| formula | symmetry | system | functional | mean linear thermal expansion from 300 K to 1600 K in dynamics under a universal potential [10⁻⁶/K] |
|---|---|---|---|---|
| orthorhombic Nb14S5 | #62 | temperature: 1600 | PET-MAD, by classical dynamics | 10.1 |